{"compound": "tetragonal Ti₂FePtSb₂", "space_group": "I-42d", "method": "DFT-r2SCAN", "rms displacement along one axis at 0 K (Ti) [Å]": 0.041, "rms displacement along one axis at 0 K (Fe) [Å]": 0.038, "rms displacement along one axis at 0 K (Pt) [Å]": 0.028, "rms displacement along one axis at 0 K (Sb) [Å]": 0.032}
{"compound": "HfNi5", "space_group": "F-43m", "method": "DFT-r2SCAN", "rms displacement along one axis at 0 K (Hf) [Å]": 0.030, "rms displacement along one axis at 0 K (Ni) [Å]": 0.041}